Computed values

Q: What does DFT (r2SCAN) give for NbNi2 (space group Cmcm, #63)?
A: The longest Ni–neighbour distance in the first coordination sphere is 2.968 Å.

Task: estimate the DFT-PBEsol result for Co21NiPt2 (space group Immm, #71) (at 1.5 GPa).
Answer: longest Ni–neighbour distance in the first coordination sphere 2.485 Å and volume strain εV -0.590 %